## CuZn3 [Pmmn]
r2SCAN results
E_hull: 3 meV per atom
cohesive energy (E_coh): 2.16 eV per atom
total density of states (TDOS) at EF: 0.21 per eV per atom
band-structure Sommerfeld coefficient γ_band: 1.96 mJ/(mol K²)
D_calc: 8.21 g cm⁻³

## NaBa3Si23 [Pm-3n]
r2SCAN results
E_hull: 32 meV per atom
cohesive energy (E_coh): 4.37 eV per atom
total density of states (TDOS) at EF: 0.37 per eV per atom
band-structure Sommerfeld coefficient γ_band: 23.8 mJ/(mol K²)
D_calc: 3.30 g cm⁻³

## MgPt2Zn2 [P4/mbm]
r2SCAN results
E_hull: 25 meV per atom
cohesive energy (E_coh): 3.85 eV per atom
total density of states (TDOS) at EF: 0.22 per eV per atom
band-structure Sommerfeld coefficient γ_band: 2.65 mJ/(mol K²)
D_calc: 11.85 g cm⁻³
ΔEf with SOC: -0.618 eV per atom

## Zr6Ni20P13 [P-6]
r2SCAN results
E_hull: 0.0 meV per atom
cohesive energy (E_coh): 5.33 eV per atom
total density of states (TDOS) at EF: 0.46 per eV per atom
band-structure Sommerfeld coefficient γ_band: 42.5 mJ/(mol K²)
D_calc: 7.31 g cm⁻³

## Ba4GeSb [C2/c]
r2SCAN results
E_hull: 71 meV per atom
cohesive energy (E_coh): 3.24 eV per atom
total density of states (TDOS) at EF: 0.47 per eV per atom
band-structure Sommerfeld coefficient γ_band: 6.66 mJ/(mol K²)
D_calc: 4.62 g cm⁻³
ΔEf with SOC: -0.813 eV per atom

## Ca3IrSn3 [C2/m]
r2SCAN results
E_hull: 0.0 meV per atom
cohesive energy (E_coh): 4.02 eV per atom
total density of states (TDOS) at EF: 0.47 per eV per atom
band-structure Sommerfeld coefficient γ_band: 7.70 mJ/(mol K²)
D_calc: 5.94 g cm⁻³
ΔEf with SOC: -0.708 eV per atom

## Sr2Pt3AgAs4 [P-4m2]
r2SCAN results
E_hull: 89 meV per atom
cohesive energy (E_coh): 4.29 eV per atom
total density of states (TDOS) at EF: 0.27 per eV per atom
band-structure Sommerfeld coefficient γ_band: 6.5 mJ/(mol K²)
D_calc: 9.49 g cm⁻³
ΔEf with SOC: -0.778 eV per atom

## Mo2Co5Ir [Amm2]
r2SCAN results
E_hull: 107 meV per atom
cohesive energy (E_coh): 5.23 eV per atom
total density of states (TDOS) at EF: 0.58 per eV per atom
band-structure Sommerfeld coefficient γ_band: 10.88 mJ/(mol K²)
D_calc: 11.63 g cm⁻³
ΔEf with SOC: 0.020 eV per atom

## HfRh4Si2 [Pnma]
r2SCAN results
E_hull: 0.0 meV per atom
cohesive energy (E_coh): 6.34 eV per atom
total density of states (TDOS) at EF: 0.43 per eV per atom
band-structure Sommerfeld coefficient γ_band: 7.07 mJ/(mol K²)
D_calc: 10.86 g cm⁻³
ΔEf with SOC: -0.988 eV per atom

## Ru4AuGa5 [P4/mmm]
r2SCAN results
E_hull: 46 meV per atom
cohesive energy (E_coh): 4.57 eV per atom
total density of states (TDOS) at EF: 0.60 per eV per atom
band-structure Sommerfeld coefficient γ_band: 14.2 mJ/(mol K²)
D_calc: 11.23 g cm⁻³
ΔEf with SOC: -0.287 eV per atom

## Pb2NiUS5 [Cmc2_1]
r2SCAN results
E_hull: 46 meV per atom
cohesive energy (E_coh): 4.36 eV per atom
total density of states (TDOS) at EF: 0.39 per eV per atom
band-structure Sommerfeld coefficient γ_band: 8.28 mJ/(mol K²)
D_calc: 6.83 g cm⁻³
ΔEf with SOC: -0.919 eV per atom

## ZrTaFeRu [P4mm]
r2SCAN results
E_hull: 87 meV per atom
cohesive energy (E_coh): 6.47 eV per atom
total density of states (TDOS) at EF: 0.47 per eV per atom
band-structure Sommerfeld coefficient γ_band: 4.44 mJ/(mol K²)
D_calc: 11.18 g cm⁻³
ΔEf with SOC: -0.324 eV per atom